- La₆AsP₃Se₂ [C2]: r2SCAN shortest distance from La to its first shell of neighbours 2.984 Å, longest distance from La to its first shell of neighbours 3.128 Å